DFT results

Calculations on Sc2MgFe (P4/mmm) with r2SCAN yield a net moment of 0.2 μB/atom.
Calculations on GeSbTe (Pnna) with HSE06+D3 yield a net moment of 0.0 μB/atom.
Calculations on LaMnGa (P4/nmm) with r2SCAN (remark: not the ground state) yield a net moment of 1.2 μB/atom.
With r2SCAN+rVV10, we obtain for La2InBi4 (P-4m2) a net moment of 0.0 μB/atom.
Calculations on TmCuMgS3 (R3m) with r2SCAN+rVV10 (remark: 4f moments left out) yield a net moment of 0.0 μB/atom.
Calculations on an isolated sheet of CoCrS2Br2 (P21/m) (2L) with vdW-DF yield a net moment of 0.5 μB/atom.
With r2SCAN, we obtain for Hf5MoN6 (C2/m) a net moment of 0.0 μB/atom.
Calculations on MnSnF6 (R-3) with r2SCAN+rVV10 (remark: not the ground state) yield a net moment of 0.6 μB/atom.